First-principles data

LaMgSi (#109)
functional: PET-OMAD-S (machine-learned potential)
B0: 61 GPa

BaSrYWO6 (#3)
functional: r²SCAN+U
calculated band gap: 1.08 eV

BaAg2GeSe4 (I222), Cr on Ge's site
functional: r²SCAN+rVV10 with HSE06 band edges
(-1/0) thermodynamic transition level above the valence band edge: 0.15 eV
(-1/0) thermodynamic transition level below the conduction band edge: 0.78 eV
(-2/-1) thermodynamic transition level above the valence band edge: 0.85 eV
(-2/-1) thermodynamic transition level below the conduction band edge: 0.07 eV

MnAg4Sn (#160)
functional: PBEsol
mean atomic volume: 18.5 A^3/atom

NaBiWMoO8 (#82)
functional: r²SCAN shifted to the HSE06 gap
refractive index perpendicular to the c axis at 589 nm: 2.31
refractive index at 589 nm for light polarized along c: 2.19

Zr3TiSn4O12 (Pm)
functional: HSE06
mean atomic volume: 14.1 A^3/atom

In6As2Se5S (#25)
functional: r²SCAN+rVV10
mean atomic volume: 28.9 A^3/atom

Ti2ZnGe3 (#38)
functional: r2SCAN
ΔEf: -0.40 eV/atom